{"formula": "tetradymite (Bi2Te2S)", "sg": "R-3m, #166", "case": "vacancy on the Te sublattice, in the growth that favours it most", "xc": "r2SCAN+rVV10 with HSE06 band edges", "remark": "further charges may be stable", "formation energy with Fermi level at valence band top (charge +2) [eV]": 0.15, "formation energy with Fermi level at valence band top (charge +1) [eV]": 0.90, "formation energy with Fermi level at valence band top (charge 0) [eV]": 1.31}
{"formula": "MgCdTe2", "sg": "Pmn21", "case": "In on Cd's site, in the growth that favours it most", "xc": "r2SCAN+rVV10 with HSE06 band edges", "formation energy with Fermi level at valence band top (charge +1) [eV]": -0.96, "formation energy with Fermi level at valence band top (charge -1) [eV]": 2.82}
{"formula": "P4ON6", "sg": "Pnnm, #58", "case": "S substituting for N, site 8h at 0.18 0.88 0.3, in equilibrium with the phases into which the crystal would decompose", "xc": "r2SCAN with HSE06 band edges", "remark": "further charges may be stable", "formation energy with Fermi level at valence band top (charge +1) [eV]": -0.96, "formation energy with Fermi level at valence band top (charge 0) [eV]": 2.35, "formation energy with Fermi level at valence band top (charge -1) [eV]": 5.51}
{"formula": "Sr4AlNbO8", "sg": "P21/c", "case": "Pr on Sr's site, site 4e at 0.21 0.22 0.55, in the growth that favours it most", "xc": "r2SCAN with HSE06 band edges", "remark": "further charges may be stable", "formation energy with Fermi level at valence band top (charge +1) [eV]": -3.80}
{"formula": "Al6NaRb2F21", "sg": "C2, #5", "case": "vacancy on the F sublattice, site 4c at 0.14 0.72 0.12, in the growth that favours it most", "xc": "r2SCAN with HSE06 band edges", "remark": "By its imaginary polar vibration the perfect crystal would distort at 0 K, and these numbers are for the undistorted form", "formation energy with Fermi level at valence band top (charge +1) [eV]": -5.45, "formation energy with Fermi level at valence band top (charge 0) [eV]": 1.83, "formation energy with Fermi level at valence band top (charge -1) [eV]": 10.22}
{"formula": "PrNaO2", "sg": "I41/amd, #141", "case": "Mg substituting for Pr, in the growth that favours it most", "xc": "r2SCAN with HSE06 band edges", "remark": "further charges may be stable", "formation energy with Fermi level at valence band top (charge +2) [eV]": 1.08, "formation energy with Fermi level at valence band top (charge +1) [eV]": 1.60, "formation energy with Fermi level at valence band top (charge 0) [eV]": 1.94, "formation energy with Fermi level at valence band top (charge -1) [eV]": 3.13}
{"formula": "bismuth dioxide (BiO2)", "sg": "C2/c, #15", "case": "Cl substituting for O, site 8f at 0.18 0.44 0.66, in equilibrium with the phases into which the crystal would decompose", "xc": "r2SCAN with HSE06 band edges", "remark": "further charges may be stable", "formation energy with Fermi level at valence band top (charge +1) [eV]": 0.60, "formation energy with Fermi level at valence band top (charge -1) [eV]": 4.88}
{"formula": "SrBe3O4", "sg": "P-62c", "case": "Li on Be's site, site 4f at 1/3 2/3 0.57, in the growth that favours it most", "xc": "r2SCAN with HSE06 band edges", "remark": "further charges may be stable", "formation energy with Fermi level at valence band top (charge +1) [eV]": 1.63, "formation energy with Fermi level at valence band top (charge 0) [eV]": 1.60, "formation energy with Fermi level at valence band top (charge -1) [eV]": 3.15}
{"formula": "cubic STO", "case": "O self-interstitial, in the growth that favours it most", "xc": "r2SCAN with HSE06 band edges", "remark": "further charges may be stable; The perfect crystal gains by a distortion that a defect or a carrier set off in another calculation, so it is probably unstable at 0 K, and these numbers are for the undistorted form", "formation energy with Fermi level at valence band top (charge 0) [eV]": 2.72, "formation energy with Fermi level at valence band top (charge -1) [eV]": 5.15, "formation energy with Fermi level at valence band top (charge -2) [eV]": 6.97}
{"formula": "InGa2N3", "sg": "Cmc21", "case": "interstitial H, in the growth that favours it most", "xc": "r2SCAN with HSE06 band edges", "formation energy with Fermi level at valence band top (charge +1) [eV]": -0.03, "formation energy with Fermi level at valence band top (charge 0) [eV]": 2.11}
{"formula": "TiLiF5", "sg": "C2/c, #15", "case": "Mg substituting for Li, in the growth that favours it most", "xc": "r2SCAN with HSE06 band edges", "remark": "further charges may be stable", "formation energy with Fermi level at valence band top (charge +1) [eV]": -4.44, "formation energy with Fermi level at valence band top (charge 0) [eV]": -0.10}
{"formula": "CaAl2SiO6", "sg": "Cc", "case": "La on Ca's site, in the growth that favours it most", "xc": "r2SCAN with HSE06 band edges", "formation energy with Fermi level at valence band top (charge +1) [eV]": -3.74, "formation energy with Fermi level at valence band top (charge -1) [eV]": 7.75, "formation energy with Fermi level at valence band top (charge -2) [eV]": 14.51, "formation energy with Fermi level at valence band top (charge -3) [eV]": 21.04}
{"formula": "β-lithium orthotantalate", "case": "Li antisite on the Ta site, in the growth that favours it most", "xc": "r2SCAN with HSE06 band edges", "formation energy with Fermi level at valence band top (charge -4) [eV]": 14.53}
{"formula": "K6Si2O7", "sg": "P21/c, #14", "case": "vacancy on the O sublattice, site 4e at 0.43 0.66 0.63, in the growth that favours it most", "xc": "r2SCAN with HSE06 band edges", "remark": "further charges may be stable", "formation energy with Fermi level at valence band top (charge +2) [eV]": -4.79, "formation energy with Fermi level at valence band top (charge +1) [eV]": -1.65, "formation energy with Fermi level at valence band top (charge 0) [eV]": 1.10}
{"formula": "Sm2O2CN2", "sg": "P-3m1, #164", "case": "O antisite on the N site, in the growth that favours it most", "xc": "r2SCAN with HSE06 band edges", "formation energy with Fermi level at valence band top (charge 0) [eV]": 3.08, "formation energy with Fermi level at valence band top (charge -1) [eV]": 5.83, "formation energy with Fermi level at valence band top (charge -2) [eV]": 10.94, "formation energy with Fermi level at valence band top (charge -3) [eV]": 16.22}
{"formula": "Ca5Ge3O11", "sg": "P-1, #2", "case": "vacancy on the Ca sublattice, site 2i at 0.0 0.03 0.24, in the growth that favours it most", "xc": "r2SCAN with HSE06 band edges", "formation energy with Fermi level at valence band top (charge +1) [eV]": 2.92, "formation energy with Fermi level at valence band top (charge 0) [eV]": 4.47, "formation energy with Fermi level at valence band top (charge -1) [eV]": 5.05, "formation energy with Fermi level at valence band top (charge -2) [eV]": 7.07}